Computed values

BaRuRhAs2 (I-4m2) / DFT (r2SCAN) / interband ε2 (3 eV): 10 / interband ε2 (5 eV): 7.3
PdZn2Al6 (Immm) / DFT (r2SCAN) / interband ε2 (3 eV): 25 / interband ε2 (5 eV): 4.8
Ca2Ag3ZnAl4 (P-4m2) / DFT (r2SCAN) / interband ε2 (3 eV): 7.6 / interband ε2 (5 eV): 4.4
Sn3SbAs2 (No. 42) / r2SCAN+rVV10 / interband ε2 (3 eV): 18 / interband ε2 (5 eV): 7.1